First-principles data

Task: estimate the DFT (r2SCAN) result for Eu<sub>2</sub>NiPdGa<sub>4</sub> (Amm2, orthorhombic).
Answer: nearest-neighbour Ni–Ga distance 2.42 Å, nearest-neighbour Pd–Ga distance 2.59 Å, nearest-neighbour Eu–Ni distance 2.92 Å and nearest-neighbour Eu–Pd distance 2.96 Å

Q: What does DFT (r2SCAN) give for CaPt<sub>3</sub> (R-3m, rhombohedral)?
A: The nearest-neighbour Pt–Pt distance is 2.66 Å and the nearest-neighbour Ca–Pt distance is 3.07 Å.

Q: What does DFT (r2SCAN) give for V<sub>3</sub>Ga<sub>4</sub> (P4/nmm, tetragonal)?
A: The nearest-neighbour Ga–Ga distance is 2.57 Å, the nearest-neighbour V–V distance is 2.59 Å and the nearest-neighbour V–Ga distance is 2.62 Å.

Task: estimate the DFT (r2SCAN) result for TiNbAs<sub>2</sub> (P-3m1, trigonal).
Answer: nearest-neighbour Ti–As distance 2.60 Å and nearest-neighbour Nb–As distance 2.64 Å

Task: estimate the DFT (r2SCAN) result for MnCoNiGe (F-43m, cubic).
Answer: nearest-neighbour Co–Ge distance 2.50 Å and nearest-neighbour Mn–Ni distance 2.50 Å

Q: What does DFT (r2SCAN) give for Ca<sub>2</sub>C<sub>2</sub>At (C2/c, monoclinic)?
A: The nearest-neighbour C–C distance is 1.29 Å, the nearest-neighbour Ca–C distance is 2.44 Å and the nearest-neighbour Ca–At distance is 3.37 Å.

Q: What does DFT (r2SCAN) give for AcUPu<sub>2</sub>O<sub>8</sub> (Pmmm, orthorhombic)?
A: The nearest-neighbour U–O distance is 2.17 Å, the nearest-neighbour Pu–O distance is 2.30 Å and the nearest-neighbour Ac–O distance is 2.51 Å.

Task: estimate the DFT (r2SCAN) result for Y<sub>2</sub>SnF<sub>8</sub> (C2/m, monoclinic).
Answer: nearest-neighbour Y–F distance 2.25 Å and nearest-neighbour Sn–F distance 2.51 Å

Q: What does r²SCAN+rVV10 give for TiP<sub>2</sub>Se<sub>6</sub> (R3, rhombohedral)?
A: The nearest-neighbour P–P distance is 2.19 Å, the nearest-neighbour P–Se distance is 2.20 Å and the nearest-neighbour Ti–Se distance is 2.56 Å.

Q: What does r²SCAN+U give for corundum-type Cr<sub>2</sub>O<sub>3</sub>?
A: The nearest-neighbour Cr–O distance is 1.97 Å.

Q: What does DFT (r2SCAN) give for Ag<sub>4</sub>GaSn (Imma, orthorhombic)?
A: The nearest-neighbour Ag–Ga distance is 2.68 Å and the nearest-neighbour Ag–Sn distance is 2.97 Å.

Q: What does DFT (r2SCAN) give for Pa<sub>8</sub>TiS<sub>17</sub> (C2/m, monoclinic)?
A: The nearest-neighbour Ti–S distance is 2.39 Å and the nearest-neighbour Pa–S distance is 2.73 Å.